First-principles data

According to r2SCAN with HSE06 band edges, Li_i in Cs2I4O11 (P21/c, monoclinic) (in equilibrium with the phases into which the crystal would decompose) (remark: further charges may be stable) has a formation energy with Fermi level at valence band top (charge +1) of -0.23 eV.
According to r²SCAN, TiPtCuGa (F-43m, cubic) has a calculated band gap of 0.00 eV.
According to r²SCAN, Yb2Au3Sn2 (R-3m, rhombohedral) has an interband ε2 (3 eV) of 10 and an interband ε2 (5 eV) of 6.8.
At the r²SCAN level, TmCu2Ge2 (I4/mmm, tetragonal) shows a phonon-limited resistivity at 300 K of 13.0 μΩ cm.
According to r2SCAN+rVV10, ZrSnF6 (P2/c, monoclinic) has an elastic constant (C44) of 18.5 GPa, an elastic constant (C55) of 35.8 GPa, an elastic constant (C66) of 30.6 GPa, an elastic constant (C15) of -3.0 GPa, an elastic constant (C25) of -0.4 GPa and an elastic constant (C35) of -13.2 GPa.
According to r2SCAN+D3(BJ)-ATM, LaLuCu2O2S2 (P4mm, tetragonal) has a static permittivity of 21.2.
According to r²SCAN, CaNi2Al5 (Immm, orthorhombic) has an interband ε2 (0.5 eV) of 57, an interband ε2 (0.75 eV) of 44, an interband ε2 (1 eV) of 37, an interband ε2 (1.25 eV) of 24, an interband ε2 (1.5 eV) of 16 and an interband ε2 (2 eV) of 18.
At the BEEF-vdW level, NiAs-type CrSe (P63/mmc, hexagonal) (remark: not the ground state) shows a lowest optical phonon at the zone centre (negative if imaginary) of 118.4 cm⁻¹.
According to r2SCAN+rVV10, BaSnH2Cl8 (P-1, triclinic) has an electrons per atom (filled shells, Ba 5p) of 6.0, a band centre from the valence band top (filled shells, Ba 5p) of -11.19 eV, an electrons per atom (filled shells, Sn 5s) of 1.1, a band centre from the valence band top (filled shells, Sn 5s) of -7.89 eV, an electrons per atom (filled shells, Sn 5p) of 1.8 and an electrons per atom (filled shells, H 1s) of 0.5.
At the HSE06 level, Mg2ScCr3S8 (R-3m) shows a calculated band gap of 2.26 eV.
According to r²SCAN, ZnSbF7 (Imma) has an elastic constant (C44) of 16.1 GPa, an elastic constant (C55) of 10.8 GPa and an elastic constant (C66) of 21.5 GPa.
According to r²SCAN, RbCr3S3 (P63/m, hexagonal) has a mean on site force constant (Rb) of 23 N/m, a mean on site force constant (Cr) of 151 N/m and a mean on site force constant (S) of 122 N/m.